{"compound": "CoSbS3", "space_group": "No. 62", "method": "DFT-r2SCAN", "shear modulus of elasticity [GPa]": 34.7, "Young's modulus [GPa]": 84.4, "Poisson's ratio (μ)": 0.22, "density [g/cm³]": 4.87, "incompressibility K [GPa]": 45.6, "A^U": 1.1}
{"compound": "FeRh6Zn", "space_group": "No. 123", "method": "DFT-r2SCAN", "DOS(EF) [per eV per atom]": 0.93}
{"compound": "Y2PdCu3Al4", "space_group": "No. 115", "method": "DFT-r2SCAN", "average partial charge on yttrium by Bader partitioning [e]": 1.70, "average partial charge on palladium by Bader partitioning [e]": -2.05, "average partial charge on copper by Bader partitioning [e]": -2.01, "average partial charge on aluminum by Bader partitioning [e]": 1.17}
{"compound": "HfTi2Ni4Sb4(001) surface", "space_group": "No. 121", "system": "terminated by HfSb2 over 2 Ni, from the bulk band edges", "method": "DFT-HSE06", "surface ionisation energy [eV]": 4.90}
{"compound": "Pt7Sb", "space_group": "No. 225", "method": "DFT-r2SCAN", "superconducting energy gap [meV]": 0.27, "spread in the pairing gap Δ [%]": 79, "London length λL [nm]": 68, "coherence length ξ [nm]": 120, "electronic specific heat coefficient γ including electron-phonon enhancement [mJ/(K² mol of formula units)]": 42, "electronic density of states N(EF) for both spin directions [per eV per atom]": 1.31}
{"compound": "amorphous HfSiO4", "system": "Sr on Hf's site, mean over sites", "method": "DFT-HSE06", "remark": "this method missed its lab check; a learned potential made the glass", "vertical level position in the gap measured from EV, charge change -1 to -2 [eV]": 3.32, "EC − Et, vertical transition -1 → -2 [eV]": 2.61}
{"compound": "MnPdTe2", "space_group": "No. 160", "system": "sheet, 3 ML", "method": "rVV10", "cleavage energy [J/m²]": 0.52}
{"compound": "Ca3USc2P6", "space_group": "C2/m", "method": "r2SCAN shifted to the HSE06 gap", "long-wavelength refractive index": 3.47, "ion-clamped dielectric constant": 12.0, "n(589 nm)": 4.32, "double refraction at long wavelengths": 0.313, "589 nm birefringence": 0.453, "direct absorption onset at α = 1 μm⁻¹ [eV]": 1.53}
{"compound": "CaYCo", "space_group": "No. 63", "system": "ISPIN = 1", "method": "DFT-r2SCAN", "density of states within about 0.4 eV of the Fermi energy [states/eV per atom]": 1.105, "energy difference ΔE relative to the calculation started from ferromagnetic (FM) order [meV per Co atom]": 193.9}
{"compound": "MgCdSe2", "space_group": "No. 31", "method": "DFT-HSE06", "frequency of the lowest Γ-point optical mode (negative values denote imaginary frequencies) [cm⁻¹]": 37.88}
{"compound": "germanium disulphide (GeS2)", "space_group": "No. 227", "method": "DFT-HSE06", "theoretical minimum vertical gap between the valence and conduction bands [eV]": 1.41, "theoretical Eg^SOC [eV]": 1.11, "experimental value": "GeS2 (amorphous): optical gap 3.2 eV (298 K, approximate)"}
{"compound": "C22H15Cl2O6P", "space_group": "P1", "method": "r2SCAN+rVV10", "B/G": 2.33, "longitudinal wave speed cL [km/s]": 3.49, "transverse sound velocity [km/s]": 1.83, "average sound velocity [km/s]": 2.04, "θ_Debye [K]": 273, "minimum lattice thermal conductivity [W/mK]": 0.80}
{"compound": "zincblende magnesium telluride", "method": "r2SCAN with the gap of HSE06, with independent particles", "film k at 365 nm": 0.02, "film RI at 365 nm": 2.76}
{"compound": "YMn3SnB", "space_group": "No. 191", "system": "double counting: fixed, kelvin: 600", "method": "r2SCAN+DMFT at 600 K with a fixed double counting", "magnetic-ion share of the DMFT DOS at the gap edge where that share is smaller (0 if gapless or if a wide band sets the gap) [%]": 0.00}
{"compound": "Sr4Zr4O11", "space_group": "No. 6", "system": "interstitial Ga atom", "method": "DFT-r2SCAN", "E_bind (single Ga interstitial) [eV]": -3.35, "effective volume of one added gallium atom [Å³]": 12.5, "net cell magnetic moment change ΔM for one added Ga atom [μB]": 1}
{"compound": "CsHg(CO3)2", "space_group": "No. 15", "method": "DFT-r2SCAN", "enthalpy of formation [eV atom⁻¹]": -1.24}
{"compound": "LiSc6Ir5", "space_group": "No. 71", "method": "DFT-r2SCAN", "remark": "with most of the surface rearranged", "particle elongation (Gibbs–Wulff construction)": 1.01, "Wulff shape flatness": 1.04, "surface area fraction of the dominant form on the equilibrium crystal shape [%]": 26, "area-weighted mean surface energy from the Wulff construction [J/m²]": 1.799, "formation energy of a 5 nm nanoparticle [eV atom⁻¹]": -0.755, "sphericity of the equilibrium crystal shape": 0.97}
{"compound": "Fe(110) on WO3(001) (monoclinic tungsten trioxide structure)", "method": "r2SCAN+rVV10", "remark": "this method failed a lab check: a work of adhesion's change between two substrates", "work of separation W_sep [J/m²]": 1.51, "work of adhesion Wad (at most 2γ_metal) [J/m²]": 1.51, "wetting angle [°]": 118}
{"compound": "Cs2MnF5", "space_group": "No. 123", "system": "for T = 300 K", "method": "r2SCAN+U", "phonon frequency below which 50% of the heat is carried [cm⁻¹]": 44, "phonon frequency below which 90% of the heat is carried [cm⁻¹]": 292}
{"compound": "C20H20Cl2N2O4", "space_group": "No. 2", "method": "r2SCAN+rVV10", "compression modulus [GPa]": 15}
{"compound": "HfZr3MoC5", "space_group": "No. 160", "system": "substitutional B on the C site (site 3 of 5), 1 out of 15", "method": "PBEsol+DMFT", "long-time d-shell moment in the paramagnet (maximum over sites) [μB]": 0.126, "maximum equal-time d-shell moment [μB]": 1.751}
{"compound": "As2O5(101) (P212121) with a NiSb2(110) (Pnnm) overlayer", "method": "r2SCAN+rVV10", "minimum interfacial distance [Å]": 1.94, "interface dipole potential [eV]": -1.33}
{"compound": "LaOF(001) (P4/nmm) with an AgGaS2(101) (I-42d) overlayer", "method": "r2SCAN+rVV10", "work of separation W_sep [J/m²]": 0.92, "minimum interfacial distance [Å]": 1.90, "interface dipole potential [eV]": 0.17}
{"compound": "Ba2Bi2O5(100) surface", "space_group": "No. 14", "system": "terminated by a half layer of O over Bi, from the bulk band edges", "method": "DFT-HSE06", "CBM depth below vacuum [eV]": 2.36}